First-principles data

compound	space group	case	functional	remark	result
pyrochlore yttrium iridate	-	dilute Ag impurity	DFT (r2SCAN)	it replaces Y; with a chemical potential of -8.17 eV for the replaced atom	enthalpy of solution from the pure element 0.38 eV
Cu2GaBTe4	I-4	-	PBEsol+D3(BJ)	-	hole effective mass (harmonic mean over directions) 0.189 mₑ
Mg4Zn3In	P4/mmm	-	DFT (r2SCAN)	-	Drude plasma energy ħΩ_p 8.51 eV; v_F,rms 12.8 ×10⁵ m/s; ρλ 9.10 ×10⁻¹⁶ Ω m²; minimum plasma energy ħω_p 8.45 eV; largest principal value of ω_p 8.63 eV; ρλ product along the best axis 9.02 ×10⁻¹⁶ Ω m²
Al2SSe2	Imm2	-	hybrid DFT (HSE06)	-	heat of formation -1.05 eV atom⁻¹
Ti5MoN6	P-3m1	-	DFT (r2SCAN)	-	magnetic moment 0.00 Bohr magnetons per atom
Tl3Er2YSe6	C2/m	-	hybrid DFT (HSE06)	4f levels left out	calculated smallest direct band-gap energy E_g,dir 2.17 eV; calculated band gap with SOC 1.55 eV; calculated SOC-corrected minimum direct gap 1.95 eV
Ag2GeS2Te	Imm2	substitutional cadmium impurity at the silver site (CdAg), 25% Cd	DFT (r2SCAN)	-	calculated HOMO-LUMO energy gap ΔE_HL 0.000 eV
CoCuCrS4	P222	-	BEEF-vdW	-	V/N 22.2 Å³ per atom